Simulation summary

SrCu4Al2 (I4/mcm); r2SCAN; energy above hull: 25 meV/atom; cohesive energy: 3.75 eV/atom; states at Fermi level: 0.42 per eV per atom; unenhanced Sommerfeld coefficient: 6.86 mJ/(mol K²); density: 5.76 g/cm³
TiPdAu6 (C2/m); r2SCAN; energy above hull: 38 meV/atom; cohesive energy: 3.87 eV/atom; states at Fermi level: 0.51 per eV per atom; unenhanced Sommerfeld coefficient: 9.60 mJ/(mol K²); density: 16.43 g/cm³; formation energy with spin-orbit coupling: -0.224 eV/atom
Ta4Sn intermetallic (C2/m); r2SCAN; energy above hull: 127 meV/atom; cohesive energy: 6.98 eV/atom; states at Fermi level: 0.83 per eV per atom; unenhanced Sommerfeld coefficient: 9.75 mJ/(mol K²); density: 14.95 g/cm³; formation energy with spin-orbit coupling: 0.031 eV/atom
BaIn11Sn intermetallic (C2/m); r2SCAN; energy above hull: 72 meV/atom; cohesive energy: 2.57 eV/atom; states at Fermi level: 0.49 per eV per atom; unenhanced Sommerfeld coefficient: 14.9 mJ/(mol K²); density: 6.84 g/cm³; formation energy with spin-orbit coupling: -0.130 eV/atom
BaGaP2O8 (C2/m); r2SCAN; energy above hull: 83 meV/atom; cohesive energy: 5.32 eV/atom; states at Fermi level: 0.29 per eV per atom; unenhanced Sommerfeld coefficient: 8.3 mJ/(mol K²); density: 4.08 g/cm³
Sc5Cu4Zn intermetallic (P4/mmm); r2SCAN; energy above hull: 1 meV/atom; cohesive energy: 4.01 eV/atom; states at Fermi level: 0.64 per eV per atom; unenhanced Sommerfeld coefficient: 15.1 mJ/(mol K²); density: 5.24 g/cm³
ZrAg3Cl2F6 (C2/m); r2SCAN; energy above hull: 51 meV/atom; cohesive energy: 4.04 eV/atom; states at Fermi level: 0.29 per eV per atom; unenhanced Sommerfeld coefficient: 8.3 mJ/(mol K²); density: 4.75 g/cm³
scandium molybdenum indium carbide (Sc4Mo2In3C3) (C2/c); r2SCAN; energy above hull: 0.0 meV/atom; cohesive energy: 5.37 eV/atom; states at Fermi level: 0.34 per eV per atom; unenhanced Sommerfeld coefficient: 9.6 mJ/(mol K²); density: 6.25 g/cm³